DFT results

According to HSE, Sc replacing Sn (Sc_{Sn}) in kesterite CZTSe (1 in 5) (remark: doubtful: it includes the strain energy of another functional's geometry) has a ΔE_sub of -2.19 eV.

According to PET-OMat-S (machine-learned potential), B replacing Si (B_{Si}) (site 2 of 4) in tetragonal CSi7 (P-4m2, tetragonal) (1 in 28) has a ΔE_sub of 1.36 eV.

At the PET-OMat-S (machine-learned potential) level, Bi replacing Se (Bi_{Se}) (site 3 of 4) in trigonal Cd5MgSe4Te2 (P3m1, trigonal) (1 in 12) shows a ΔE_sub of 2.15 eV.

According to r2SCAN+SOC, Sr at a substitutional site (Sr_{Bi}) in rhombohedral bismuth (R-3m, rhombohedral) (1 in 32) (remark: doubtful: it includes the strain energy of another functional's geometry) has a ΔE_sub of -1.05 eV.

According to MACE-MPA-0 (machine-learned potential), Pd substituting for Ag (site 1 of 2) in Ba2Ag (P31m) (1 in 9) has a ΔE_sub of -0.69 eV.

According to PET-MAD-S 1.6 (machine-learned potential), Rb replacing Ba (Rb_{Ba}) in orthorhombic Pd4ScBa2Sb3 (C222, orthorhombic) (1 in 6) has a ΔE_sub of 1.91 eV.

At the GGA-PBEsol level, F substituting for O (site 2 of 4) in FeNbO4 (C2/m) (1 in 24) (remark: not the ground state) shows a ΔE_sub of -1.22 eV.

At the GGA-PBEsol level, Zn replacing Ga (Zn_{Ga}) (site 2 of 2) in rhombohedral ordered In0.6Ga0.4As0.8Sb0.2 (R3m, rhombohedral) (1 in 8) (remark: doubtful) shows a ΔE_sub of 0.34 eV.

According to r²SCAN, Co replacing Nb (Co_{Nb}) in WC-type niobium nitride (1 in 18) has a ΔE_sub of 3.89 eV.

According to N12, Pb replacing Sr (Pb_{Sr}) in tetragonal PdSrF4 (I4/mcm, tetragonal) (1 in 4) (remark: doubtful: it includes the strain energy of another functional's geometry) has a ΔE_sub of 4.56 eV.

At the MACE-MPA-0 (machine-learned potential) level, Ag substituting for Cu in Na5CuO2S (P4/mmm) (1 in 4) shows a ΔE_sub of 0.73 eV.

At the SevenNet-l3i5 (machine-learned potential) level, Au replacing Cu (Au_{Cu}) (site 1 of 4) in triclinic Cu4Pt5 (P1, triclinic) (1 in 16) shows a ΔE_sub of 0.45 eV.

At the r2SCAN+D3(BJ)-ATM level, O replacing N (O_{N}) (next to 1 Al, 1 Ge and 2 Mg) in monoclinic Al2MgGeN4 (Pm, monoclinic) (1 in 16) shows a ΔE_sub of -1.13 eV.

At the optB88-vdW level, Sn replacing In (Sn_{In}) in trigonal In3Ag2RhLa3 (P31m, trigonal) (1 in 9) (remark: doubtful: it includes the strain energy of another functional's geometry) shows a ΔE_sub of -0.44 eV.

At the HSE level, Pd replacing Ni (Pd_{Ni}) in 2H-barium nickelate (P6_3/mmc, hexagonal) (1 in 6) (remark: doubtful: it includes the strain energy of another functional's geometry) shows a ΔE_sub of 1.49 eV.

At the GGA-PBEsol level, Li replacing Mg (Li_{Mg}) in cubic MgBa3O (Pm-3m, cubic) (1 in 8) shows a ΔE_sub of 0.28 eV.

According to rev-vdW-DF2, As replacing Sb (As_{Sb}) (site 5 of 5) in triclinic AlGa5PSb5 (P1, triclinic) (1 in 10) (remark: doubtful: it includes the strain energy of another functional's geometry) has a ΔE_sub of -0.44 eV.

According to r2SCAN+rVV10, Pt replacing Hf (Pt_{Hf}) in cubic hafnium(IV) nitride (1 in 12) has a ΔE_sub of 7.88 eV.

At the GGA-PBEsol level, Ta replacing Zr (Ta_{Zr}) in cubic Ni4CrZr (F-43m, cubic) (1 in 4) (remark: not the ground state) shows a ΔE_sub of 0.61 eV.

According to HSE, Cl replacing F (Cl_{F}) in rhombohedral NiCrF6 (R-3, rhombohedral) (1 in 24) has a ΔE_sub of 2.67 eV.

At the GGA-PBEsol level, As replacing Si (As_{Si}) in tetragonal Ga3Pt4Y2Si (P-4m2, tetragonal) (1 in 4) shows a ΔE_sub of 0.69 eV.

At the r²SCAN level, Ca replacing Yb (Ca_{Yb}) in hexagonal Ga4YbMg (P-6m2, hexagonal) (1 in 6) (remark: doubtful) shows a ΔE_sub of 0.35 eV.

At the MS-PBEl level, Ir replacing Co (Ir_{Co}) in cubic CoRuV6 (Pm-3, cubic) (1 in 4) (remark: doubtful: it includes the strain energy of another functional's geometry) shows a ΔE_sub of -1.55 eV.

According to MS1, P substituting for C (next to 4 Si) in SnSi5C6 (C222) (1 in 12) (remark: doubtful: it includes the strain energy of another functional's geometry) has a ΔE_sub of 1.80 eV.